wolframite-type ScNbO4 (P2/c)
functional: HSE06+BSE
binding energy of the lowest direct exciton: 0.808 eV
energy of the lowest bright exciton: 4.488 eV
refractive index at 589 nm with excitons: 2.280

Ag₂CoAlF₇ (P1̄)
functional: r2SCAN+U shifted to the HSE06 gap
onset of direct absorption at 1 per μm: 4.34 eV
calculated onset above band gap: 1.08 eV
onset of direct absorption at 10 per μm: 6.65 eV
direct absorption at 589 nm: 0.00 per μm
efficiency of an ideal solar cell 0.5 μm thick by direct absorption: 0.2 %

PtAuTe4 (C2/m)
functional: r2SCAN+rVV10
remark: metallic, and in good metals electrons carry most of the heat
bulk over shear modulus: 1.84
longitudinal sound speed: 3.28 km/s
transverse sound speed: 1.84 km/s
mean sound speed: 2.05 km/s
Debye temperature: 207 K
minimum lattice thermal conductivity: 0.45 W/(m K)

Fe₄SbAs (Imma)
functional: DFT-r2SCAN
volume: 15.3 Å³/atom